Pm-3m CsAu(110) on P63/mmc MoTe2(0001); r2SCAN+rVV10; work per unit area to separate the interface into two free surfaces: 0.340 J/m²; shortest nearest-neighbor distance across the interface: 3.37 Å; interfacial dipole shift: -0.828 eV
InAl4P3Sb2 [R3m]; r²SCAN; a-axis lattice constant: 4.130 Å; unit-cell edge length c: 50.64 Å
silver tin selenide (Ag2SnSe3) [Imm2, no. 44], Se_{i} defect, optimal growth conditions for forming the defect; r2SCAN+rVV10 with HSE06 band edges (remark: further charges may be stable); defect formation energy with E_F halfway between the VBM and CBM: 0.98 eV
intermetallic La2NiPd [Amm2, no. 38]; r²SCAN; lightness in the CIE L*a*b* color space: 78; colour parameter a*: 1; colour coordinate b*: 4; CIELAB chroma C*: 4
magnesium vanadium fluoride (MgVF4) [Cmmm, no. 65]; r2SCAN+U; mean-field critical temperature: 117 K; Weiss constant θ: -117 K; bandwidth of spin-wave excitations: 20 meV; highest magnon speed: 9.4 km s⁻¹; lowest magnon velocity: 0.23 km s⁻¹
RbKSbF5 [Cmcm, no. 63]; r2SCAN+rVV10; Pugh ratio (K/G): 1.87; longitudinal wave velocity: 3.47 km s⁻¹; transverse wave speed c_T: 1.94 km s⁻¹; mean sound velocity v_m: 2.16 km s⁻¹; T_D: 250 K; κ_min: 0.62 W/m-K
radium yttrium molybdenum oxide (Ra2YMoO6) [Immm, no. 71]; r2SCAN+U shifted to the HSE06 gap; refractive index n along [100] at λ = 589 nm: 2.43; refractive index along the b axis at 589 nm: 2.34; index of refraction for c-polarized light (589 nm): 2.48
hafnium niobium carbide (HfNb3C4) [Pm-3m, no. 221]; rSCAN; density of states within about 0.2 eV of the Fermi energy: 0.310 states/eV per atom
magnesium cadmium oxide (Mg3CdO4) [Pmmm, no. 47], hole-type charge carriers; r2SCAN + SOC; maximum power factor per unit relaxation time (PF/τ) at 300 K: 11 ×10¹⁰ W/(m K² s); maximum power factor per unit relaxation time (PF/τ) at 600 K: 27 ×10¹⁰ W/(m K² s); maximum power factor per unit relaxation time (PF/τ) at 900 K: 49 ×10¹⁰ W/(m K² s)
hafnium zirconium nitride (HfZr2N4) [Cmcm, no. 63]; r2SCAN + SOC (remark: The undoped crystal's own electrons and holes change the coefficient by 10 μV/K or more up to 10¹⁸ per cm³ at 300 K, up to 10¹⁹ at 600 K and up to 10²⁰ at 900 K, and the second set's often at heavier doping and lower temperature too. Those values, of which some even have their sign reversed, hang on the gap, and on giving electrons and holes the same relaxation time. r2SCAN usually makes a gap too narrow. HSE06 gives these bands a gap of 0.71 eV); intrinsic carrier concentration at 300 K: 1.3e+17 cm⁻³; intrinsic carrier concentration at 600 K: 5.3e+18 cm⁻³; intrinsic carrier concentration at 900 K: 2.4e+19 cm⁻³
calcium palladium copper germanide (CaPdCuGe2) [I-4m2, no. 119]; r²SCAN; mean atomic volume: 18 A^3/atom
Cu2MnGeTe2S2 [C2, no. 5]; r2SCAN + SOC; magnetic anisotropy constant K: 0.25 MJ/m³; magnetic anisotropy energy (MAE): 0.29 meV per magnetic atom
intermetallic Fe3Sn [Pm-3n, no. 223]; PBEsol+DMFT; largest local d moment surviving at long times in the paramagnet: 1.973 Bohr magnetons; instantaneous d-shell moment (maximum over sites): 2.430 Bohr magnetons; ratio of the quasiparticle effective mass to the band mass: 5.089
ErBi2O4Cl [P4/mmm, no. 123], Cl_{O} defect; r2SCAN with HSE06 band edges (remark: further charges may be stable; 4f levels left out); (0/+1) donor level above the valence band: 2.44 eV; (0/+1) donor level below the conduction band: 0.01 eV
lanthanum magnesium rhodium arsenide (La2MgRh3As4) [P-4m2, no. 115]; r²SCAN; first-neighbor distance r(Rh–As): 2.46 Å; first-neighbor distance r(Mg–As): 2.64 Å; first-neighbor distance r(La–As): 3.26 Å
C14H24AuKN2O6S2 [P-1]; r2SCAN+rVV10; b-axis electron effective mass: 0.65 m0; m_n* at 14° to the bc-plane normal: 6.5 m0; electron effective mass at 3° from the normal to the ab plane: 27 m0